Calculated properties

DFT (PBE) gives Sc2Co21B6 (Fm-3m) a cell volume (116 atoms) of 1170 Å³.